Calculated properties

1. MgZn2WO6 (R3), interstitial Ni: the study of a defect (r2SCAN, against HSE06's band edges) formation energy of the defect with the Fermi level at mid-gap, under growth conditions that favour it 0.23 eV, E_f(Ni_i) at EF = E_VBM + Eg/2 with μ_Ni at its elemental value 0.23 eV
2. BaO9Si3Sr2 (P-1), hole carriers: r2SCAN+SOC maximum power factor per unit relaxation time (PF/τ) at 300 K 10 ×10¹⁰ W/(m K² s), maximum power factor per unit relaxation time (PF/τ) at 600 K 9.0 ×10¹⁰ W/(m K² s), maximum power factor per unit relaxation time (PF/τ) at 900 K 7.1 ×10¹⁰ W/(m K² s)
3. a-AgTeSe (atomic ratio Ag:Te:Se = 5:70:25): r2SCAN+rVV10 (remark: a learned potential made the glass) mass density ρm 5.738 g/cm3, elastic modulus (E) 20.695 GPa, CN_avg 2.573, average bond distance 2.768 Å, per-atom formation energy 0.101 eV atom⁻¹
4. Al3MnOs2 (Cmmm), on the lattice of MnFe2Al3: MS1 density of states N(E) averaged over approximately EF ± 0.4 eV 0.685 states/eV per atom, highest spin magnetic moment among all atomic sites 2.954 Bohr magnetons